Calculated properties

r2SCAN predicts that GaIrNi$_3$ (No. 14) has an average net Bader charge per Ni atom of 0.04 e, an average net Bader charge per Ir atom of -0.63 e and an average net Bader charge per Ga atom of 0.51 e.
HSE06 predicts that AlSc$_3$Na$_4$S$_8$ (No. 166) has a calculated band gap in the presence of spin-orbit coupling of 2.41 eV.
r2SCAN gives Sn$_6$Rh$_4$Sc (No. 121) an interband contribution to ε$_2$ at 0.5 eV of 40, an interband contribution to ε$_2$ at 0.75 eV of 29, an interband contribution to ε$_2$ at 1 eV of 15, an interband contribution to ε$_2$ at 1.25 eV of 15, an interband contribution to ε$_2$ at 1.5 eV of 13 and an interband contribution to ε$_2$ at 2 eV of 19.
PBEsol predicts that BiMgCs (No. 129) has a compression modulus of 17 GPa.
r2SCAN predicts that Nb$_2$ZrC$_2$ (No. 160) has an atomic volume of 13.8 Å³/atom.
r2SCAN predicts that Ti2NiAl (I4/mmm) (remark: metallic, and in good metals electrons carry most of the heat) has a B/G of 2.02, a longitudinal wave speed c$_L$ of 6.60 km s⁻¹, a S-wave velocity V$_S$ of 3.60 km s⁻¹, a v$_m$ of 4.02 km s⁻¹, a T$_{Debye}$ of 490 K and a κ$_{min}$ of 1.3 W/m-K.
HSE06 gives SnIrHf (No. 216) an enthalpy of formation of -0.83 eV atom⁻¹.
r2SCAN with HSE06 band edges gives a Mg atom occupying a Cu lattice site in chalcopyrite CuBSe$_2$ (in the growth that favours it most) a ΔE$_f$(q = +1) with the Fermi energy at the VBM of 0.69 eV and a ΔE$_f$(q = 0) with the Fermi energy at the VBM of 2.93 eV.